Simulation summary

Formula & Space group & Theory & Energy above the convex hull [meV atom⁻¹] & Cohesive energy per atom [eV per atom] & DOS at E$_{F}$ [per eV per atom] & Bare Sommerfeld coefficient [mJ/(mol K²)] & Theoretical density [g/cm3] \\
\hline
La$_{4}$AsP$_{2}$O & Cmcm & r²SCAN+rVV10 & 50 & 5.84 & 0.40 & 7.52 & 5.55 \\